We ran r2SCAN+rVV10 on trigonal MgSb₂SiTe₆ in #147 and found that its cell volume V (40 atoms) is 1254 Å³. When tetragonal Pb₂ZrO₆ in #136 is calculated with r2SCAN, the cell volume V (Z = 2) is 246.6 Å³. We ran r2SCAN on orthorhombic Sr₃SiO in #62 and found that its cell volume V is 513.2 Å³, its number of atoms in the cell is 20 and its volume per atom is 25.66 Å³. We ran HSE06+D3 on rhombohedral Ge₂PoI₂ in #166 and found that its cell volume V (hexagonal axes, 15 atoms) is 471.0 Å³. We ran HSE06 on tetragonal Sr₄Zr₃TiO₁₂ in #123 and found that its cell volume V is 272.2 Å³ and its number of atoms in the cell is 20. When orthorhombic LiZnScO₃ in #62 is calculated with r2SCAN+rVV10, the cell volume V is 233.0 Å³ and the number of formula units Z is 4. We ran PBE+U on monoclinic Li₂EuSi₆O₁₄ in #5 and found that its cell volume V is 532.2 Å³ and its number of formula units Z is 2. When tetragonal Cs₂HgPbSe₄ in #82 is calculated with LDA, the cell volume V (Z = 2) is 545.3 Å³ and the volume per atom is 34.08 Å³. When CuSO4 in I-4 is calculated with r2SCAN+D4, the cell volume V is 147.8 Å³ and the number of formula units Z is 2. We ran MACE-MPA-0 (machine-learned potential) on ZrCoBi in F-43m and found that its cell volume V (12 atoms) is 239.6 Å³ and its volume per atom is 19.96 Å³. We ran r2SCAN on monoclinic RhSiAsP in #4 and found that its cell volume V (32 atoms) is 537.6 Å³. We ran PBEsol on NaTiAlTaO6 in R3 and found that its cell volume V (hexagonal axes) is 345.2 Å³, its number of formula units Z is 3 and its volume per atom is 11.51 Å³.